V2Sn [I4/mmm] was studied in PBEsol+DMFT, where its maximum long-time d-shell magnetic moment in the paramagnetic phase equals 0.256 μB, its largest instantaneous d-shell magnetic moment equals 1.929 μB and its mass enhancement factor equals 1.351. MgZrSb [I4/mmm, tetragonal] was studied in DFT (r2SCAN), where its C11 equals 105 GPa, its C12 equals 51.7 GPa, its C13 equals 46.4 GPa, its C33 equals 152 GPa, its C44 equals 35.6 GPa and its C66 equals 58.0 GPa.